[r2SCAN with HSE06 band edges] Ba2N8Si5 (Pmn21, no. 31), v_Si, 2a site at (0, 0.6, 0.47) (remark: further charges may be stable): emission width at 300 K (electron capture at charge -1) = 0.77 eV
[HSE06] sinoite (N2OSi2), Al_Si (remark: further charges may be stable): emission width at 300 K (electron capture at charge 0) = 0.77 eV
[r2SCAN+rVV10 with HSE06 band edges] PtS2 (R-3m, no. 166), As_S (remark: further charges may be stable): emission width at 300 K (electron capture at charge 0) = 0.18 eV
[HSE06] 2H-AlN, Fe_i: emission width at 300 K (hole capture at charge 0) = 0.64 eV